Computed values

hybrid DFT (HSE06) gives monoclinic PtIrGeSi3 in Cm, No. 8 a cell volume of 191.3 Å³ and a number of formula units Z of 2.
PW91 gives trigonal Hf2TiC2N in P-3m1, No. 164 a cell volume (6 atoms) of 69.61 Å³.